Calculated properties

Calculations on a crystalline HfNbN<sub>2</sub>/a-ZrO<sub>2</sub> gate stack, with 2 interfacial O atoms per nm² with DFT-r2SCAN (remark: a learned potential made the glass) yield a workfunction of the detached gate metal of 4.887 eV and an unrelaxed W<sub>ad</sub> of 4.575 J m-2.
Calculations on Sc<sub>3</sub>Au<sub>3</sub>S<sub>3</sub>Te<sub>2</sub>Se (Cm) with DFT-HSE06 yield a formation enthalpy of -1.05 eV atom⁻¹.
Calculations on a strontium atom occupying a rubidium lattice site (site 2 of 2) in ordered Cs<sub>0.2</sub>Rb<sub>0.8</sub>I (R-3m) (site fraction 1/12) with DFT-HSE06 (remark: doubtful) yield a total spin magnetic moment of the cell of 0.500 μB and a maximum atom-resolved spin moment of 0.031 μB.
With DFT-r2SCAN, we obtain for scheelite ZrGeO<sub>4</sub> a thermal pressure coefficient along the a axis at 300 K of 3.1 MPa/K, a b-axis thermal pressure coefficient at 300 K of 3.1 MPa/K and a thermal pressure coefficient along the c axis at 300 K of 3.3 MPa/K.
With r2SCAN+rVV10, we obtain for RaFr<sub>6</sub>Cl<sub>8</sub> (Fm-3m) an energy above hull (E<sub>hull</sub>) of 77 meV/atom, a density of 4.35 g/cm3 and an energy of formation including the spin-orbit interaction of -2.330 eV atom⁻¹.
Calculations on Mn2GaC (P63/mmc) (double counting: fixed, bands: pbesol, kelvin: 600) with PBEsol+DMFT at 600 K with a fixed double counting yield a magnetic-ion character at the poorer band edge in DMFT, set to 0 if gapless or if a wide band determines the gap of 0.00 %.
With r2SCAN+rVV10, we obtain for In<sub>7</sub>GeIrO<sub>8</sub> (F-43m) a formation enthalpy of -1.57 eV atom⁻¹.
Calculations on Mo<sub>2</sub>Ba<sub>3</sub>O<sub>9</sub> (R-3m) with vdW-DF-cx yield an elastic stiffness coefficient c<sub>33</sub> of 176.0 GPa, an elastic stiffness coefficient c<sub>44</sub> of 53.32 GPa, a Poisson's ratio from the Hill-averaged bulk and shear moduli of 0.260, a longitudinal sound velocity v<sub>l</sub> (polycrystalline) of 5.533 km s⁻¹, a transverse elastic wave velocity in the polycrystal of 3.152 km s⁻¹ and a Debye characteristic temperature from elastic data of 434.2 K.